crystal & space group & functional & energy of formation [eV per atom] \\
\hline
VMnIrGa & I-4m2, tetragonal & DFT-r2SCAN & -0.44 \\